{"compound": "orthorhombic Bi2Cd6Ti15As", "space_group": "Fmmm, orthorhombic", "method": "DFT (r2SCAN)", "unit cell volume [Å³]": 1731, "number of formula units Z": 4}
{"compound": "Sc3CoSn", "space_group": "P63/mmc", "method": "DFT (r2SCAN)", "unit cell volume [Å³]": 208.9, "number of formula units Z": 2, "volume per atom [Å³]": 20.89}
{"compound": "CdPtH6", "space_group": "R-3", "method": "hybrid DFT (HSE06)", "unit cell volume (hexagonal axes, 24 atoms) [Å³]": 227.2}
{"compound": "Ag2TiTeO6", "space_group": "R3", "method": "hybrid DFT (HSE06)", "unit cell volume (hexagonal axes, 30 atoms) [Å³]": 400.2}
{"compound": "K4ZnCSe", "space_group": "R3m", "method": "DFT-PBE", "unit cell volume (hexagonal axes) [Å³]": 673.8, "number of atoms in the cell": 21, "volume per atom [Å³]": 32.08}
{"compound": "Rb2Ge2O5", "space_group": "C2/c", "method": "hybrid DFT (HSE06)", "unit cell volume [Å³]": 1356, "number of formula units Z": 8}
{"compound": "orthorhombic Ru3TiSc2Si3", "space_group": "Amm2, orthorhombic", "method": "AM05", "unit cell volume [Å³]": 262.9, "number of formula units Z": 2}
{"compound": "trigonal Al3Ga3TeSe2S3", "space_group": "P31m, trigonal", "method": "optB88-vdW", "unit cell volume (12 atoms) [Å³]": 296.8}